r²SCAN+rVV10 gives Rb2TeI4Br2 (#12) a ΔE(VB1–VB2) of 0.25 eV. r²SCAN predicts that ZnH2Se2O8 (#14) has a ΔE(VB1–VB2) of 0.00 eV. r²SCAN gives K2Ca(CO3)2 (R-3m) a ΔE(VB1–VB2) of 0.05 eV. r²SCAN predicts that NaCuO (I4/mmm) has a ΔE(VB1–VB2) of 0.00 eV. r²SCAN+rVV10 predicts that Sr4BaTe5 (#139) has a ΔE(VB1–VB2) of 0.00 eV. r²SCAN predicts that cadmium titanium oxide (#33) has a ΔE(VB1–VB2) of 0.03 eV. r²SCAN+U gives SrNiP2O8 (#12) a ΔE(VB1–VB2) of 0.00 eV. r²SCAN predicts that KBa2Ta3O10 (P4/mmm) has a ΔE(VB1–VB2) of 0.00 eV. r²SCAN predicts that TlGeSbO6 (#163) has a ΔE(VB1–VB2) of 0.00 eV. r²SCAN gives SrCaSn (Pnma) a ΔE(VB1–VB2) of 0.14 eV. r²SCAN gives CdSO3-II (P21/c) a ΔE(VB1–VB2) of 0.00 eV. r²SCAN+rVV10 gives C2H5O5P (#19) a ΔE(VB1–VB2) of 0.00 eV. r²SCAN+rVV10 predicts that ErCsGeTe3 (#11) has a ΔE(VB1–VB2) of 0.00 eV. r²SCAN+rVV10 gives C3H8N10O (P-1) a ΔE(VB1–VB2) of 0.02 eV. r²SCAN+rVV10 predicts that Mo2WSe6 (#156) has a ΔE(VB1–VB2) of 0.10 eV. r²SCAN gives GaIn3F6 (#69) a ΔE(VB1–VB2) of 0.14 eV. r²SCAN+rVV10 gives C10H10FN2O2V (C2/c) a ΔE(VB1–VB2) of 0.00 eV. r²SCAN+rVV10 gives KRb5I6 (#12) a ΔE(VB1–VB2) of 0.00 eV. r²SCAN gives half-Heusler BiNiSc a ΔE(VB1–VB2) of 0.00 eV. r²SCAN+rVV10 predicts that LiGeCl3 (#160) has a ΔE(VB1–VB2) of 0.50 eV. r²SCAN+rVV10 predicts that CdRbCl2F (#123) has a ΔE(VB1–VB2) of 0.11 eV. r²SCAN+rVV10 gives SrGeSe2 (Pmn21) a ΔE(VB1–VB2) of 0.03 eV. r²SCAN+rVV10 predicts that B18H16S2 (#14) has a ΔE(VB1–VB2) of 0.00 eV. r²SCAN+rVV10 predicts that Mg4SiTe6 (#9) has a ΔE(VB1–VB2) of 0.00 eV.